Simulation summary

With r2SCAN, we obtain for BaCF (C2/m) a heat of formation of -2.13 eV per atom.

Calculations on DyNi4As2 (P4_2/mnm, no. 136) with r2SCAN yield a heat of formation of -0.66 eV per atom.

With r²SCAN+U, we obtain for SnV2O6 (C2/m, no. 12) a heat of formation of -2.25 eV per atom.

Calculations on VTa3C3Si (R3m, no. 160) with PBEsol yield a heat of formation of -0.52 eV per atom.

With r2SCAN, we obtain for Ta2Co3Ir3 (Pmmm, no. 47) a heat of formation of -0.41 eV per atom.

With r²SCAN+rVV10, we obtain for a configurationally random alloy of CuAlxGa1−xTe2 (x = 0.125) (I-42d, no. 122) a heat of formation of -0.33 eV per atom.

With r2SCAN, we obtain for AgMgP2O7 (C2) a heat of formation of -2.18 eV per atom.

Calculations on Y2CSe (P63/mmc) with r2SCAN yield a heat of formation of -1.40 eV per atom.